Simulation summary

Re5Dy12C15 (P-62m) / r2SCAN meta-GGA / bulk modulus 139 GPa
Pt2NiSc3 (P-3m1) / r2SCAN meta-GGA / bulk modulus 138 GPa
YNa2SbTe4 (P2/m) / DFT (PBEsol) / bulk modulus 31 GPa
AgNaF2 (R-3m) / DFT (PBEsol) / bulk modulus 39 GPa
PdNiPt4Fe6 (I4/mmm) / PET-OMat-S (machine-learned potential) / bulk modulus 157 GPa
Na2SiN2 (C2/m) / DFT (PBEsol) (remark: doubtful: it relaxed to a cell whose proportions differ from the given one's by over 8%) / bulk modulus 42 GPa
AlCaSiN3 (Cc) / r2SCAN meta-GGA / bulk modulus 182 GPa
ZrGa2Ge (I4/mmm) / r2SCAN meta-GGA / bulk modulus 103 GPa
AgRhSr2 (Amm2) / r2SCAN meta-GGA / bulk modulus 38 GPa
Fe6Pd (C2/m) / EAM (force field) / bulk modulus 175 GPa
CuAlSeS (I212121) / r2SCAN meta-GGA / bulk modulus 80 GPa
CsLiN2H4 (P6_222) / r2SCAN meta-GGA / bulk modulus 20 GPa
As2TeO8 (P41) / r2SCAN+rVV10 / bulk modulus 113 GPa
cubic antiperovskite Sr3AsN / r2SCAN+rVV10 / bulk modulus 54 GPa
Ac5GaTe4 (I4/m) / r2SCAN+rVV10 / bulk modulus 52 GPa
PdNbSi (P6_3/mmc) / SevenNet-0 (machine-learned potential) / bulk modulus 196 GPa
double perovskite TiMnLa2O6 / r2SCAN+U / bulk modulus 159 GPa
WMo3CrC5 (Amm2) / PET-OMat-S (machine-learned potential) / bulk modulus 348 GPa
AgCu3 (C2/m) / r2SCAN meta-GGA / bulk modulus 139 GPa
Ru3V2Zr (P4/mmm) / r2SCAN meta-GGA / bulk modulus 224 GPa
Pt3Cd (Pm-3m) / r2SCAN meta-GGA / bulk modulus 211 GPa
Hf3TiS5Se3 (P3m1) / rVV10 / bulk modulus 37 GPa
CH7N7O4 (P-1) / r2SCAN+rVV10 / bulk modulus 20 GPa
GdNa2KBr6 (R3) / r2SCAN+rVV10 / bulk modulus 20 GPa